{"compound": "Al1 Mo2", "space_group": "P-3m1, No. 164", "method": "DFT-r2SCAN", "⟨ε_2^inter⟩ (800–2500 nm)": 21}
{"compound": "S4 Y3", "space_group": "Pm-3m, No. 221", "method": "DFT-r2SCAN", "current spin polarization P (majority minus minority) [%]": 0.00, "ω_p,min over all directions [eV]": 3.87, "intraband plasma frequency maximised over crystal directions [eV]": 3.87, "bulk resistivity times mean free path, ρ_0λ [10⁻¹⁶ Ω m²]": 27.0, "product of bulk resistivity and mean free path along the most favourable axis [10⁻¹⁶ Ω m²]": 27.0, "ρλ figure of merit along the least favorable axis [10⁻¹⁶ Ω m²]": 27.0}
{"compound": "Cd3 Mg2 Se5", "space_group": "I-4m2, No. 119", "method": "r²SCAN + spin-orbit coupling", "Seebeck tensor component S_aa at 900 K without doping [uV/K]": -723, "intrinsic S_cc(900 K) [uV/K]": -908}
{"compound": "NbPtGa", "space_group": "F-43m", "method": "DFT-r2SCAN", "phonon free energy F_ph(50 K) [meV/atom]": 32, "phonon free energy F_ph(100 K) [meV/atom]": 29, "phonon free energy F_ph(200 K) [meV/atom]": 11, "phonon free energy F_ph(298 K) [meV/atom]": -17, "phonon free energy F_ph(600 K) [meV/atom]": -146, "phonon free energy F_ph(1000 K) [meV/atom]": -376}
{"compound": "Br6 Li1 Pu2", "space_group": "P-31m, No. 162", "method": "r²SCAN+rVV10", "Fermi-level DOS projected onto Pu 6d orbitals (per eV per Pu atom)": 0.084, "Fermi-level DOS projected onto Pu 5f orbitals (per eV per Pu atom)": 3.37, "Fermi-level DOS projected onto Br 4p orbitals (per eV per Br atom)": 0.038}
{"compound": "Ir1 Mg4 Rh1 Si2", "space_group": "P-6m2, No. 187", "method": "DFT-r2SCAN", "N(E_F) [per eV per atom]": 0.18}
{"compound": "orthorhombic AgInS2", "system": "(100)-oriented surface, thickness t = 3.5 Å", "method": "DFT-HSE06", "surface ionisation energy [eV]": 6.37}
{"compound": "Ta1 W3", "space_group": "Immm, No. 71", "method": "DFT-r2SCAN", "bulk modulus [GPa]": 290}
{"compound": "Ag1 Au1 Pd2 Pt7", "space_group": "Cm, No. 8", "system": "(010) biaxial strain, ε = +1%", "method": "DFT-r2SCAN", "calculated electronic band gap [eV]": 0.00}
{"compound": "B4 Cr1 Dy1", "space_group": "Pbam, No. 55", "method": "DFT-r2SCAN", "non-4f contribution to the total magnetic moment [μB per formula unit]": 0.00}
{"compound": "Cu1 Ni2 O4", "space_group": "Fd-3m, No. 227", "method": "r²SCAN+U", "imaginary part of the interband dielectric function at 0.5 eV": 38, "imaginary part of the interband dielectric function at 0.75 eV": 26, "imaginary part of the interband dielectric function at 1 eV": 13, "imaginary part of the interband dielectric function at 1.25 eV": 8.2, "imaginary part of the interband dielectric function at 1.5 eV": 8.1, "imaginary part of the interband dielectric function at 2 eV": 3.9}
{"compound": "Mg1 O3 V1", "space_group": "Cmcm, No. 63", "system": "at a temperature of 600 K", "method": "r²SCAN+U", "lattice contribution to the thermal conductivity parallel to a [W/mK]": 6.1, "lattice thermal conductivity κ_l in the b direction [W/mK]": 4.4, "lattice thermal conductivity κ_l in the c direction [W/mK]": 6.3}